formula; space group; system; functional; remark; result
TiSnGeO6; #163; T = 600 K; r2SCAN; -; "lattice thermal conductivity 7.1 W/(m K); isotopically pure lattice thermal conductivity 7.1 W/(m K); lattice thermal conductivity in 100 nm grains 5.0 W/(m K); lattice thermal diffusivity 2.0 mm²/s; isochoric heat capacity 3.61 MJ/(m³ K); heat capacity weighted anharmonic linewidth percent of frequency 3.5"
MgGa2Se2S2; #166; T = 300 K; r2SCAN+rVV10; -; "lattice thermal conductivity (a) 19 W/(m K); lattice thermal conductivity (b) 19 W/(m K); lattice thermal conductivity (c) 2.4 W/(m K)"
TbPS; Pnma; at 600 K; r2SCAN; -; "lattice thermal conductivity (a) 3.4 W/(m K); lattice thermal conductivity (b) 4.2 W/(m K); lattice thermal conductivity (c) 1.7 W/(m K)"
BaMnSiSe4; P21/m; at 300 K; r2SCAN+rVV10; -; "lattice thermal conductivity 0.82 W/(m K); isotopically pure lattice thermal conductivity 0.83 W/(m K); lattice thermal conductivity in 100 nm grains 0.71 W/(m K); lattice thermal diffusivity 0.56 mm²/s; isochoric heat capacity 1.47 MJ/(m³ K); heat capacity weighted anharmonic linewidth percent of frequency 5.6"
Cs2Pt3S4; Fmmm; at 600 K; r2SCAN+rVV10; -; "lattice thermal conductivity (a) 2.4 W/(m K); lattice thermal conductivity (b) 2.1 W/(m K); lattice thermal conductivity (c) 0.31 W/(m K)"
GaGeO3; P-31m; at 600 K; r2SCAN; -; "lattice thermal conductivity 12 W/(m K); isotopically pure lattice thermal conductivity 12 W/(m K); lattice thermal conductivity in 100 nm grains 6.5 W/(m K); lattice thermal diffusivity 3.8 mm²/s; isochoric heat capacity 3.05 MJ/(m³ K); heat capacity weighted anharmonic linewidth percent of frequency 3.0"
double perovskite Sr2InTaO6; -; T = 300 K; r2SCAN; -; "lattice thermal conductivity 4.1 W/(m K); isotopically pure lattice thermal conductivity 4.1 W/(m K); lattice thermal conductivity in 100 nm grains 3.0 W/(m K); lattice thermal diffusivity 1.6 mm²/s; isochoric heat capacity 2.51 MJ/(m³ K); heat capacity weighted anharmonic linewidth percent of frequency 2.8"
Sr3Mn2O6; #167; T = 600 K; r2SCAN+U; -; "lattice thermal conductivity (a) 2.6 W/(m K); lattice thermal conductivity (b) 2.6 W/(m K); lattice thermal conductivity (c) 3.8 W/(m K)"
ZrSe3; #11; T = 600 K; r2SCAN+rVV10; -; "lattice thermal conductivity 2.1 W/(m K); isotopically pure lattice thermal conductivity 2.1 W/(m K); lattice thermal conductivity in 100 nm grains 1.6 W/(m K); lattice thermal diffusivity 1.2 mm²/s; isochoric heat capacity 1.70 MJ/(m³ K); heat capacity weighted anharmonic linewidth percent of frequency 5.1"
MnTa2S6; #12; T = 300 K; r2SCAN+rVV10; -; "lattice thermal conductivity (a) 2.7 W/(m K); lattice thermal conductivity (b) 29 W/(m K); lattice thermal conductivity (c) 11 W/(m K)"
Zr2Ni2InBi; #122; T = 300 K; r2SCAN; -; "lattice thermal conductivity 9.9 W/(m K); isotopically pure lattice thermal conductivity 10 W/(m K); lattice thermal conductivity in 100 nm grains 5.8 W/(m K); lattice thermal diffusivity 4.9 mm²/s; isochoric heat capacity 2.00 MJ/(m³ K); heat capacity weighted anharmonic linewidth percent of frequency 0.61"
MgSb2S4; #12; T = 600 K; r2SCAN+rVV10; -; "lattice thermal conductivity 1.6 W/(m K); isotopically pure lattice thermal conductivity 1.6 W/(m K); lattice thermal conductivity in 100 nm grains 1.4 W/(m K); lattice thermal diffusivity 1.0 mm²/s; isochoric heat capacity 1.57 MJ/(m³ K); heat capacity weighted anharmonic linewidth percent of frequency 5.8"
CoPO4; #62; T = 600 K; r2SCAN+U; -; "lattice thermal conductivity 3.5 W/(m K); isotopically pure lattice thermal conductivity 3.5 W/(m K); lattice thermal conductivity in 100 nm grains 2.8 W/(m K); lattice thermal diffusivity 1.1 mm²/s; isochoric heat capacity 3.23 MJ/(m³ K); heat capacity weighted anharmonic linewidth percent of frequency 4.3"
BiAl2SbO8; #65; T = 300 K; r2SCAN; -; "lattice thermal conductivity 25 W/(m K); isotopically pure lattice thermal conductivity 25 W/(m K); lattice thermal conductivity in 100 nm grains 13 W/(m K); lattice thermal diffusivity 9.0 mm²/s; isochoric heat capacity 2.75 MJ/(m³ K); heat capacity weighted anharmonic linewidth percent of frequency 1.1"
LaScGe2O7; C2; at 600 K; r2SCAN; -; "lattice thermal conductivity 2.0 W/(m K); isotopically pure lattice thermal conductivity 2.1 W/(m K); lattice thermal conductivity in 100 nm grains 1.8 W/(m K); lattice thermal diffusivity 0.74 mm²/s; isochoric heat capacity 2.76 MJ/(m³ K); heat capacity weighted anharmonic linewidth percent of frequency 5.0"
NiMnS4; C2/m; at 600 K; r2SCAN+rVV10; "metallic, and in good metals electrons carry most of the heat; the lattice part leaves out scattering by electrons, so may be too high"; "lattice thermal conductivity (a) 5.6 W/(m K); lattice thermal conductivity (b) 27 W/(m K); lattice thermal conductivity (c) 21 W/(m K)"
Sc2O2(SeO3); #14; T = 600 K; r2SCAN; -; "lattice thermal conductivity 2.2 W/(m K); isotopically pure lattice thermal conductivity 2.2 W/(m K); lattice thermal conductivity in 100 nm grains 1.9 W/(m K); lattice thermal diffusivity 0.76 mm²/s; isochoric heat capacity 2.84 MJ/(m³ K); heat capacity weighted anharmonic linewidth percent of frequency 4.3"
VSb(PO4)2; #11; T = 600 K; r2SCAN+U; -; "lattice thermal conductivity 1.9 W/(m K); isotopically pure lattice thermal conductivity 1.9 W/(m K); lattice thermal conductivity in 100 nm grains 1.6 W/(m K); lattice thermal diffusivity 0.67 mm²/s; isochoric heat capacity 2.77 MJ/(m³ K); heat capacity weighted anharmonic linewidth percent of frequency 4.6"
Na5PaS5; #12; T = 600 K; r2SCAN; -; "lattice thermal conductivity (a) 1.5 W/(m K); lattice thermal conductivity (b) 2.1 W/(m K); lattice thermal conductivity (c) 1.2 W/(m K)"
YBi2O4Cl; P4/mmm; at 300 K; r2SCAN; -; "lattice thermal conductivity (a) 11 W/(m K); lattice thermal conductivity (b) 11 W/(m K); lattice thermal conductivity (c) 1.3 W/(m K)"
Sr2Ca2Sb2O; #139; T = 600 K; r2SCAN+rVV10; -; "lattice thermal conductivity (a) 2.6 W/(m K); lattice thermal conductivity (b) 2.6 W/(m K); lattice thermal conductivity (c) 1.0 W/(m K)"
Sr2AgF6; #64; T = 300 K; r2SCAN; -; "lattice thermal conductivity (a) 3.0 W/(m K); lattice thermal conductivity (b) 3.3 W/(m K); lattice thermal conductivity (c) 3.2 W/(m K)"
CuHg2BS4; #82; T = 300 K; r2SCAN; -; "lattice thermal conductivity (a) 0.94 W/(m K); lattice thermal conductivity (b) 0.94 W/(m K); lattice thermal conductivity (c) 0.59 W/(m K)"
BaZnOTe; P63mc; at 300 K; r2SCAN+rVV10; -; "lattice thermal conductivity (a) 3.9 W/(m K); lattice thermal conductivity (b) 3.9 W/(m K); lattice thermal conductivity (c) 2.0 W/(m K)"